Calculated properties

HSE predicts that CuMn2NbO6 [R3] has a unit cell volume (hexagonal axes, Z = 3) of 331.6 Å³. r2SCAN+rVV10 gives CsPbPdCl6 [C2] a cell volume of 585.2 Å³ and a number of atoms in the cell of 18. AM05 gives Bi4Se3SI4 [Pm] (remark: doubtful: it relaxed to a cell whose proportions differ from the given one's by over 8%) a unit cell volume of 426.8 Å³ and a number of atoms in the cell of 12. LDA gives BSi2As [I-42d] a unit cell volume of 253.5 Å³ and a number of atoms in the cell of 16.